Calculated properties

Cs3AuF8 in P63mc was studied in r2SCAN, where its magnetic moment per formula unit equals 0.00 μB.
Co3 O6 Rb1 in C2/m, #12 was studied in r2SCAN, where its magnetic moment equals 0.00 μB/formula unit.
Within PBEsol, Cr1 O7 P2 Zn1 in P1, #1 (remark: another spin order may be lower) is found to have a magnetic moment of 4.00 μB per formula unit.
Al6 Cu3 Fe6 Mn1 in C2, #5 was studied in r2SCAN (remark: doubtful: the cells may be in different spin or electronic states, so their differences needn't come from the stated change; another spin order may be lower), where its total magnetic moment per formula unit equals 9.03 μB.